First-principles data

Q: What does the study of adsorption in HSE06+D4 (starting from r2SCAN's structures) give for the (0001) face of trigonal calcium beryllium zinc phosphide (Ca<sub>2</sub>BeZn<sub>3</sub>P<sub>4</sub>) (P-3m1)?
A: The E<sub>ads</sub> of NH<sub>3</sub> (HSE06+D4) is -1.26 eV.